At the r²SCAN level, trigonal Sr3RhTi2O9 [P-3m1, trigonal] shows a total magnetic moment of 1.00 μB per formula unit.
At the r²SCAN level, LiMn2B7 [Pm] shows a total magnetic moment of 0.00 μB per formula unit.
At the r²SCAN level, hexagonal Cu3Sb [P63/mmc, hexagonal] shows a net moment of 0.00 μB/formula unit.
At the r2SCAN+rVV10 level, orthorhombic Ba2Cd3Bi4 [Cmce, orthorhombic] shows a net moment of 0.00 μB/formula unit.
According to HSE12, cubic RhRu [Pm-3m, cubic] (remark: another spin order may be lower) has a total spin moment per formula unit of 4.25 μB.
According to r²SCAN, monoclinic NaSr5GeSe5 [Cm, monoclinic] has a total magnetic moment of 0.00 μB/formula unit.
At the GGA-PBEsol level, rhombohedral CrFeO3 [R32, rhombohedral] shows a net moment of 0.00 μB/formula unit.
According to r²SCAN, CdCl2-type NiI2 [R-3m, rhombohedral] has a total magnetic moment per formula unit of 0.00 μB.
At the LDA level, tetragonal Mn3Si [P4/mmm, tetragonal] shows a net magnetic moment of 0.00 μB per formula unit.
At the PBEsol+SOC level, tetragonal CrN [I4/mmm, tetragonal] shows a magnetic moment of 0.00 μB per formula unit.
At the r2SCAN+rVV10 level, Ge2Sb2Te3 [R-3m] shows a magnetic moment of 0.00 μB per formula unit.
At the r²SCAN level, LaCoSi2 [R-3m] shows a magnetic moment per formula unit of 0.00 μB.
At the GGA-PBEsol level, rhombohedral Ba3Ho4O9 [R3, rhombohedral] (remark: 4f moments left out) shows a magnetic moment of 0.00 μB per formula unit.
According to r²SCAN, cubic CsPb26HSe26 [Fm-3m, cubic] has a total magnetic moment of 0.00 μB/formula unit.
According to r²SCAN, orthorhombic Sr3LaCu2O8 [Amm2, orthorhombic] has a total magnetic moment of 0.00 μB per formula unit.
According to r²SCAN, monoclinic GaAsO4 [P2/c, monoclinic] has a net moment of 0.00 μB/formula unit.
According to r²SCAN, Mn4NH3 [Pm-3m] has a total magnetic moment per formula unit of 0.00 μB.
According to GGA-PBEsol, rhombohedral MnCrF6 [R-3, rhombohedral] (remark: other calculations of this phase find no net moment) has a net magnetic moment of 7.00 μB per formula unit.
According to r2SCAN+rVV10, tetragonal Cd10P2O4S9F4 [P-4, tetragonal] has a total spin moment of 0.00 μB per formula unit.
According to r2SCAN+D4, hexagonal MoS2 [P-62c, hexagonal] has a net magnetic moment of 0.00 μB per formula unit.
At the PBE+U level, trigonal CoVOF5 [P31, trigonal] (remark: another spin order may be lower) shows a net moment of 3.00 μB/formula unit.
According to r2SCAN+rVV10, tetragonal LaPd5Au2 [P4/mmm, tetragonal] has a total magnetic moment per formula unit of 0.00 μB.
According to r2SCAN+rVV10, orthorhombic K2Fe3CuAs4 [Ima2, orthorhombic] has a net magnetic moment of 0.00 μB per formula unit.
At the r2SCAN+U level, Ba3FeIrO7 [I4mm] shows a total magnetic moment of 0.00 μB per formula unit.